Computed values

| crystal | space group | functional | result |
|---|---|---|---|
| PdTl2Br5Cl | No. 107 | DFT-HSE06 | unit cell volume (18 atoms) 556.7 Å³ |
| ZrTiN2 | No. 123 | DFT (LDA) | unit cell volume (4 atoms) 41.94 Å³ |